First-principles data

orthorhombic TaMnAl (space group Imma) by r²SCAN -> net magnetic moment 0.00 μB/atom
Ba2LaRuO6 (space group P-1), at 16 GPa by B3PW91 (remark: not the ground state) -> net magnetic moment 0.30 μB/atom
cubic Ba2MnUO6 (space group Fm-3m) by r2SCAN+U -> net magnetic moment 0.50 μB/atom
monoclinic Ni3SnO5 (space group C2/c) by r2SCAN+U+rVV10 -> net magnetic moment 0.00 μB/atom
FeSi (space group P6/mmm) by HSE06 -> net magnetic moment 1.18 μB/atom; vs lab value: FeSi (phase not stated): saturation moment per atom = 0.1 μB (5 K, disordered alloy, per Fe atom, magnetisation measurements)
tetragonal Pt8NiPd (space group P4/m), under biaxial strain of +0.8% in the (001) plane by r²SCAN (remark: doubtful: the run may have ended in a false, metastable or unconverged electronic or spin state) -> net magnetic moment 0.30 μB/atom
monoclinic Ag3InI6 (space group C2) by r2SCAN+rVV10 -> net magnetic moment 0.00 μB/atom
trigonal Pd2Ga2Al (space group P-3m1) by r²SCAN -> net magnetic moment 0.00 μB/atom
K4Pu3ZrO12 (space group Im-3m) by r²SCAN -> net magnetic moment 0.00 μB/atom
L12 Fe3Pt (space group Pm-3m) by HSE06+D3 -> net magnetic moment 2.44 μB/atom; vs lab value: saturation moment per atom = 2.24 μB (Cu3Au type, 0 K, ordered state)
orthorhombic Sm3GaO6 (space group Cmc2_1) by r²SCAN (remark: 4f moments left out) -> net magnetic moment 0.00 μB/atom
monoclinic CeAsO3 (space group P2_1/m) by r2SCAN+U -> net magnetic moment 0.20 μB/atom
tetragonal CsRbReO4 (space group I-4) by LDA -> net magnetic moment 0.14 μB/atom
triclinic RbNa2MnBr6 (space group P1) by r2SCAN+U+rVV10 -> net magnetic moment 0.40 μB/atom
tetragonal BiCrTiO6 (space group P4_2nm) by r2SCAN+U -> net magnetic moment 0.00 μB/atom
orthorhombic TaMnNi5Rh (space group Pmmm), +1.6% axial strain in the [010] direction by PBEsol -> net magnetic moment 0.51 μB/atom
HfGeO3 (space group R-3) by HSE06+D3 -> net magnetic moment 0.00 μB/atom
monoclinic ordered Mg0.5Zn1.5MnSSe2 (space group Cm), keeping the MgZn3Cd2S2Se4 lattice by HSE06 -> net magnetic moment 0.83 μB/atom
Zr3Co (space group Pnma) by r²SCAN -> net magnetic moment 0.00 μB/atom
monoclinic Cs3La2AuS4 (space group P2_1/m) by r2SCANh -> net magnetic moment 0.00 μB/atom
trigonal Cr2InCl6 (space group P-31m) by r²SCAN -> net magnetic moment 0.78 μB/atom
cubic Fe3Rh (space group Fm-3m) by r²SCAN -> net magnetic moment 2.40 μB/atom; vs lab value: Fe0.75Rh0.25 (alloy): saturation moment per atom = 2.39 μB (0 K)
rhombohedral MnTiTe3 (space group R-3) by r2SCAN+rVV10 -> net magnetic moment 0.00 μB/atom
orthorhombic TiTa2O7 (space group Pnna) by r2SCAN+rVV10 -> net magnetic moment 0.00 μB/atom